DFT (r2SCAN) predicts that Pa6C5H [C2/m] has a Pa 6d contribution to N(EF) in states per eV per Pa atom of 0.38, a Pa 5f contribution to N(EF) in states per eV per Pa atom of 0.75, a C 2p contribution to N(EF) in states per eV per C atom of 0.070 and a H 1s contribution to N(EF) in states per eV per H atom of 0.004. DFT (r2SCAN) gives Y5ZrRh6 [Immm, orthorhombic] an Y 4d contribution to N(EF) in states per eV per Y atom of 0.34, a Zr 4d contribution to N(EF) in states per eV per Zr atom of 0.51 and a Rh 4d contribution to N(EF) in states per eV per Rh atom of 0.52. DFT (r2SCAN) gives Hf3Ni12Ga [P4/mmm] a Hf 5d contribution to N(EF) in states per eV per Hf atom of 0.11, a Ni 3d contribution to N(EF) in states per eV per Ni atom of 0.37, a Ga 4s contribution to N(EF) in states per eV per Ga atom of 0.028 and a Ga 4p contribution to N(EF) in states per eV per Ga atom of 0.13. DFT (r2SCAN) gives CaMg2Sn2 [P4/nmm, tetragonal] a Ca 3d contribution to N(EF) in states per eV per Ca atom of 0.10, a Sn 5s contribution to N(EF) in states per eV per Sn atom of 0.019 and a Sn 5p contribution to N(EF) in states per eV per Sn atom of 0.23.